Calculated properties

perovskite-type YRh₃B (space group Pm3̄m); MS2; unit cell volume (5 atoms) 72.42 Å³
Sr₂ZrGeO₆ (space group C2/m); rigid-ion Morse (force field) (remark: doubtful); unit cell volume 253.1 Å³; number of formula units Z 2
Ta₂S₃ (space group P6₃22); DFT-r2SCAN; unit cell volume 363.4 Å³; number of atoms in the cell 20
HeCs2SiF6 (space group Immm); r²SCAN0; unit cell volume 388.2 Å³; number of atoms in the cell 20
Ru₂Mo₃N₅ (space group P6̄m2); PET-MAD-S 1.6 (machine-learned potential); unit cell volume (Z = 1) 103.7 Å³
Al2InB3Sb3As3 (space group Cm); DFT-r2SCAN; unit cell volume 521.7 Å³; number of atoms in the cell 24; volume per atom 21.74 Å³
Zr3Ti3GeSi2 (space group P-62m); PET-MAD-S 1.6 (machine-learned potential); unit cell volume (9 atoms) 161.7 Å³
ZrW4N5 (space group I4/m); MACE-MPA-0 (machine-learned potential); unit cell volume (20 atoms) 219.7 Å³; volume per atom 10.99 Å³